First-principles data

Crystal & Space group & Theory & Result \\
\hline
EuZnSbF & P4/nmm & r2SCAN & principal component of the electric field gradient at the europium site 7.10 ×10²¹ V/m²; EFG asymmetry parameter η at the Eu site 0.01; unsigned quadrupole coupling constant (QCC) of Eu 155 MHz; highest Eu NQR frequency 46.5 MHz; principal component of the electric field gradient at the zinc site -1.37 ×10²¹ V/m²; EFG asymmetry parameter η at the Zn site 0.01 \\
Co₂Ni₆Rh & C2/m & r2SCAN & principal component of the electric field gradient at the cobalt site 1.87 ×10²¹ V/m²; EFG asymmetry parameter η at the Co site 0.76; unsigned quadrupole coupling constant (QCC) of Co 19.0 MHz; highest Co NQR frequency 3.82 MHz; principal component of the electric field gradient at the rhodium site -2.09 ×10²¹ V/m²; EFG asymmetry parameter η at the Rh site 0.57 \\
W2CrMn5B2 & P4/mbm & r2SCAN & principal component of the electric field gradient at the tungsten site 13.3 ×10²¹ V/m²; EFG asymmetry parameter η at the W site 0.35; principal component of the electric field gradient at the chromium site -1.76 ×10²¹ V/m²; EFG asymmetry parameter η at the Cr site 0.09; unsigned quadrupole coupling constant (QCC) of Cr 6.39 MHz; highest Cr NQR frequency 3.20 MHz \\
Cs₂CaInSb₂ & Ibam & r2SCAN+rVV10 & principal component of the electric field gradient at the cesium site 2.73 ×10²¹ V/m²; EFG asymmetry parameter η at the Cs site 0.94; unsigned quadrupole coupling constant (QCC) of Cs 0.226 MHz; highest Cs NQR frequency 0.044 MHz; principal component of the electric field gradient at the calcium site -1.34 ×10²¹ V/m²; EFG asymmetry parameter η at the Ca site 0.95 \\
Y3Cu2Ga & P-3m1 & r2SCAN & principal component of the electric field gradient at the gallium site -0.80 ×10²¹ V/m²; EFG asymmetry parameter η at the Ga site 0.00; unsigned quadrupole coupling constant (QCC) of Ga 3.31 MHz; highest Ga NQR frequency 1.65 MHz \\
BaCrCoP₂ & I4̄m2 & r2SCAN & principal component of the electric field gradient at the phosphorus site 2.14 ×10²¹ V/m²; EFG asymmetry parameter η at the P site 0.79 \\
RbMgAlCl₆ & P3̄1c & r2SCAN+rVV10 & principal component of the electric field gradient at the chlorine site 9.30 ×10²¹ V/m²; EFG asymmetry parameter η at the Cl site 0.79; unsigned quadrupole coupling constant (QCC) of Cl 18.4 MHz; highest Cl NQR frequency 10.1 MHz \\
SrY₂Ru & P4/mmm & r2SCAN & principal component of the electric field gradient at the ruthenium site 3.64 ×10²¹ V/m²; EFG asymmetry parameter η at the Ru site 0.00; unsigned quadrupole coupling constant (QCC) of Ru 40.5 MHz; highest Ru NQR frequency 12.2 MHz \\
La₃PI₃ & I4₁32 & r2SCAN+rVV10 & principal component of the electric field gradient at the lanthanum site 5.77 ×10²¹ V/m²; EFG asymmetry parameter η at the La site 0.41; unsigned quadrupole coupling constant (QCC) of La 28.7 MHz; highest La NQR frequency 6.05 MHz; principal component of the electric field gradient at the phosphorus site 0.36 ×10²¹ V/m²; EFG asymmetry parameter η at the P site 0.00 \\
Sr2Au6SnSi & Pmmn & r2SCAN & principal component of the electric field gradient at the silicon site -1.06 ×10²¹ V/m² \\
ScPt₅Al & P4/mmm & r2SCAN & principal component of the electric field gradient at the scandium site -1.01 ×10²¹ V/m²; EFG asymmetry parameter η at the Sc site 0.00; unsigned quadrupole coupling constant (QCC) of Sc 5.35 MHz; highest Sc NQR frequency 1.15 MHz; principal component of the electric field gradient at the aluminum site 0.05 ×10²¹ V/m²; EFG asymmetry parameter η at the Al site 0.00 \\
HfCo₆Zn₆ & Immm & r2SCAN & principal component of the electric field gradient at the hafnium site -6.50 ×10²¹ V/m²; EFG asymmetry parameter η at the Hf site 0.96; unsigned quadrupole coupling constant (QCC) of Hf 530 MHz; highest Hf NQR frequency 102 MHz \\
Ag₃CrO₆ & Cmc2₁ & r2SCAN & principal component of the electric field gradient at the chromium site 0.52 ×10²¹ V/m²; EFG asymmetry parameter η at the Cr site 0.89; unsigned quadrupole coupling constant (QCC) of Cr 1.88 MHz; highest Cr NQR frequency 1.05 MHz \\
C₆H₆O₅S & P2₁/c & r2SCAN+rVV10 & principal component of the electric field gradient at the sulfur site -18.6 ×10²¹ V/m²; EFG asymmetry parameter η at the S site 0.33; unsigned quadrupole coupling constant (QCC) of S 31.1 MHz; highest S NQR frequency 15.9 MHz \\
bradleyite (Na₃Mg(CO₃)(PO₄)) & - & r2SCAN & principal component of the electric field gradient at the phosphorus site 0.32 ×10²¹ V/m²; EFG asymmetry parameter η at the P site 0.46 \\
TaCo₃B₂ & Imma & r2SCAN & principal component of the electric field gradient at the tantalum site 5.12 ×10²¹ V/m²; EFG asymmetry parameter η at the Ta site 0.26; unsigned quadrupole coupling constant (QCC) of Ta 393 MHz; highest Ta NQR frequency 83.6 MHz; principal component of the electric field gradient at the boron site 0.81 ×10²¹ V/m²; EFG asymmetry parameter η at the B site 0.94 \\